We ran r²SCAN on crystalline W3Cr/a-ZrO2, with 4.5 O/nm² at the interface (remark: a learned potential made the glass) and found that its metal work function after separation from the dielectric is 5.373 eV and its unrelaxed W_sep is 2.824 J/m^2. We ran r²SCAN on Ag2HgGeSeS3 (Cm) and found that its magnetic moment is 0.00 μB/atom. We ran r²SCAN on BaAgIn2 (R-3m) and found that its avg. Bader vol. (Ba) is 31.9 Å3, its avg. Bader vol. (Ag) is 27.0 Å3 and its avg. Bader vol. (In) is 32.8 Å3. When Rb2H4TeO6 (C2/c) is calculated with r²SCAN+rVV10, the main component Vzz of the EFG tensor at Te is 11.0 ×10²¹ V/m² and the EFG asymmetry (Te) is 0.75.